First-principles data

- orthorhombic As1 Mg1 P1 (Pna2$_1$): r²SCAN cell volume V 300.1 Å³, number of formula units Z 4
- triclinic Cl6 Pt1 W1 (P$\bar{1}$): r2SCAN+rVV10 cell volume V 389.8 Å³, number of formula units Z 2